Calculated properties

* Fd-3m YPt2(100) on Pnnm Pd2B(101): r2SCAN+rVV10 work of separation 3.43 J/m2, smallest cross-interface atomic separation 2.13 Å, contact potential across the interface -1.68 eV
* orthorhombic Ag₂AsOF₅ (Imm2): r2SCAN meta-GGA effective electron mass in the c direction 0.53 m₀, me* along b 0.54 m₀, effective electron mass in the a direction 0.57 m₀
* trigonal Ta₂MnIr₃GaGe₂ (P3m1): r2SCAN meta-GGA formation energy -0.53 eV per atom
* monoclinic Ge₄SiSe₆ (Cc), wavelength: 430, thickness: 500, diameter: 20, bias: 1.2, gap: HSE06, bands: hse06: HSE06, with r2SCAN's spin-orbit correction theoretical photodiode band gap 1.71 eV
* zero-dimensional perovskite Cs₄SnBr₆: r2SCAN+rVV10 Pugh's ductility index (B/G) 1.81, compressional wave velocity 2.48 km/s, sound velocity vT (shear mode) 1.40 km/s, vm 1.55 km/s, ΘD 134 K, minimum lattice thermal conductivity κ_min 0.24 W/mK
* berlinite (AlPO4) (P3121), electrons: r2SCAN with spin–orbit coupling Seebeck coefficient α for a doping density of 1e+18/cm³ at 600 K -496 μV/K, Seebeck coefficient α for a doping density of 1e+19/cm³ at 600 K -301 μV/K, Seebeck coefficient α for a doping density of 1e+20/cm³ at 600 K -127 μV/K
* defect chalcopyrite ZnGa₂Te₄: r2SCAN meta-GGA (remark: signs depend on the cell's orientation) second-order NLO tensor element d14 98.7 pm/V, second-order NLO tensor element d31 -12.1 pm/V
* NaZnSH (R-3m): optB88-vdW formation energy -0.75 eV per atom
* Ba2WO3F4 (Cc), holes: r2SCAN with spin–orbit coupling (remark: The holes are so heavy that they may hop rather than move in bands, which the calculation assumes) Seebeck coefficient α for a doping density of 1e+18/cm³ at 900 K 854 μV/K, Seebeck coefficient α for a doping density of 1e+19/cm³ at 900 K 656 μV/K, Seebeck coefficient α for a doping density of 1e+20/cm³ at 900 K 457 μV/K, Seebeck coefficient α for a doping density of 1e+21/cm³ at 900 K 258 μV/K
* triclinic C₁₁H₈N₄O₇ (P-1): r2SCAN meta-GGA r2SCAN Eg w/o SOC 2.05 eV
* monoclinic BaTeO₃ (P2₁/m): r2SCAN+rVV10 bulk modulus K 53 GPa
* cubic VRhGa₂ (Fm-3m): r2SCAN meta-GGA real dielectric function ε1(633 nm) 6.8, ε2 at 633 nm 14